Simulation summary

## Np2ClF6 in Immm
r2SCAN results
conventional cell volume: 279.5 Å³
number of formula units Z: 2
volume per atom: 15.53 Å³

## MgLaPt2Al2 in P-3m1
mBEEF results
conventional cell volume (6 atoms): 116.6 Å³

## MgCr4S8 in R3m
PBE results
conventional cell volume (hexagonal axes, Z = 3): 714.1 Å³

## Ga4PSb3 in R3m
r2SCAN results
conventional cell volume (hexagonal axes): 639.3 Å³
number of formula units Z: 3

## CaSn2P2 in R-3m
r2SCAN+rVV10 results
conventional cell volume (hexagonal axes, 15 atoms): 363.3 Å³

## Rh3NiGa2 in P-3m1
PBEsol results
conventional cell volume: 77.75 Å³
number of formula units Z: 1
volume per atom: 12.96 Å³

## GeSiO4 in P-3m1
PBE results
conventional cell volume: 230.2 Å³
number of formula units Z: 2
volume per atom: 19.19 Å³

## Ru2PtGa4 in I4/mmm
PET-OMat-S (machine-learned potential) results
conventional cell volume (Z = 2): 220.5 Å³

## CSi3 in P3m1
MACE-MPA-0 (machine-learned potential) results
conventional cell volume (8 atoms): 117.2 Å³

## La4PtIn3 in Pmm2
vdW-DF2 results
conventional cell volume: 269.0 Å³
number of atoms in the cell: 8
volume per atom: 33.62 Å³

## CoPt2Ge4 in C2/m
PBEsol results
conventional cell volume (Z = 2): 219.9 Å³
volume per atom: 15.70 Å³

## Ba2SrCaS4 in Cmmm
HSE06 results
conventional cell volume (16 atoms): 470.6 Å³